First-principles data

r²SCAN+D4 run on antimony selenide bromide (Pnma) finished: net spin moment = 0.00 μ_B/atom
r²SCAN+rVV10 run on RbKSiSe3 (C2/m) finished: formation energy relative to the convex hull = 9 meV atom⁻¹, cohesive energy Ec = 3.58 eV per atom, ρ_calc = 3.42 g/cc
r²SCAN run on AcZn2VN4 (I-42m) finished: absolute value of the nuclear quadrupole coupling constant of nitrogen = 1.72 MHz, highest pure quadrupole resonance frequency of nitrogen = 1.56 MHz
HSE run on La3In2Ga (P-3m1), -0.8% biaxial strain in the (11-20) plane finished: volume per atom = 29.3 A^3/atom
r²SCAN run on Hg1212(001) (P4/mmm), terminated by Hg over O, from the bulk band edges finished: E_vac − E_VBM = 4.76 eV
GGA-PBEsol run on Cu2InGaSe3S (P1) finished: volume per atom = 21.9 A^3/atom
r²SCAN+rVV10 run on IrTe5 (C2/m) finished: density of states at the Fermi energy including spin-orbit interaction = 0.48 per eV per atom
r²SCAN run on Y6BiAs2S3 (C2/m) finished: real dielectric function ε1(633 nm) = 4.1, imaginary relative permittivity (2nk) at 633 nm = 4.0
r²SCAN run on ScPt2Sn2 (P21/m) finished: elastic constant C44 = 34.1 GPa, elastic constant C55 = 34.1 GPa, elastic constant C66 = 37.6 GPa, elastic constant C15 = 14.9 GPa, elastic constant C25 = 2.6 GPa, elastic constant C35 = 17.0 GPa
r²SCAN run on MgZrSn (Pnma) finished: interband part of Im ε(ω) at a photon energy of 3 eV = 17, interband part of Im ε(ω) at a photon energy of 5 eV = 13
r²SCAN run on K2Cd(N3)4 (C2/m) finished: density of states effective mass for electrons = 6.9 m_0, effective conduction band density of states (300 K) = 4.5e+20 cm⁻³, spacing of the two lowest CBs = 1.21 eV, effective mass of a hole (m*h) = 2.9 m_0, hole density-of-states effective mass = 5.4 m_0, Nv at 300 K = 3.2e+20 cm⁻³
r²SCAN run on Ga3Al2N2P3 (I-4m2) (remark: without LO-TO splitting) finished: highest-frequency Γ mode without LO–TO splitting = 584 cm-1
r²SCAN run on CaYNi8C2 (P6/mmm) finished: principal component of the electric field gradient at the calcium site = 2.52 ×10²¹ V/m², quadrupole asymmetry parameter for calcium = 0.00, absolute value of the nuclear quadrupole coupling constant of calcium = 2.49 MHz, highest pure quadrupole resonance frequency of calcium = 0.533 MHz, principal component of the electric field gradient at the yttrium site = 8.20 ×10²¹ V/m², quadrupole asymmetry parameter for yttrium = 0.00
r²SCAN+rVV10 shifted to the HSE06 gap run on Cs3Zn(NO3)I4 (Pnma) finished: static refractive index n(0) = 1.80, clamped-ion dielectric permittivity ε(∞) = 3.23, real part of the complex refractive index at 589 nm = 1.84, long-wavelength Δn = 0.051, Δn(589 nm) = 0.055, Abbe no. = 28
r²SCAN + SOC run on scheelite-type LiBiF4, electron transport (remark: The electrons are so heavy that they may hop rather than move in bands, which the calculation assumes) finished: S at carrier concentration 1e+18 cm⁻³ and T = 900 K = -831 μV/K, S at carrier concentration 1e+19 cm⁻³ and T = 900 K = -633 μV/K, S at carrier concentration 1e+20 cm⁻³ and T = 900 K = -434 μV/K, S at carrier concentration 1e+21 cm⁻³ and T = 900 K = -233 μV/K
r²SCAN with HSE06 band edges run on Cu8SiSe6 (Pmn21), Mg-for-Cu substitution (Mg_Cu), 2a site (0, 0.09, 0), most favorable growth conditions for the defect (remark: By its imaginary polar vibration the perfect crystal would distort at 0 K, and these numbers are for the undistorted form) finished: formation energy at the VBM for charge state +1 = 0.19 eV, formation energy at the VBM for charge state 0 = 1.48 eV
BLYP run on TaMoW6 (Cmmm) finished: volume per atom = 16.9 A^3/atom
r²SCAN run on TlLuO2 (R-3m) finished: net spin moment = 0.00 μ_B/atom
r²SCAN run on Y2CoS (Cmcm) finished: ωp = 2.42 eV, √⟨v_F²⟩ = 4.02 ×10⁵ m/s, product of resistivity and mean free path = 37.1 ×10⁻¹⁶ Ω m², minimum unscreened plasma frequency = 0.83 eV, plasma frequency along the direction where it is highest = 3.26 eV, resistivity–mean free path product along the best axis = 21.3 ×10⁻¹⁶ Ω m²
HSE run on NaCr(SeO4)2 (C2/m) finished: theoretical smallest valence-to-conduction band separation at the same k-point = 4.63 eV
r²SCAN run on Rh5Ge (C2/m) finished: volume per atom = 13.8 A^3/atom
r²SCAN run on BaP10 (Cmc21) finished: formation energy relative to the convex hull = 0.0 meV atom⁻¹, cohesive energy Ec = 3.61 eV per atom, ρ_calc = 2.94 g/cc
r²SCAN run on Pd6Cu2In (C2/m) finished: real dielectric function ε1(633 nm) = -11, imaginary relative permittivity (2nk) at 633 nm = 19
r²SCAN and r²SCAN+rVV10 run on Sr3GeSe4 (Pmm2) finished: εs = 62.4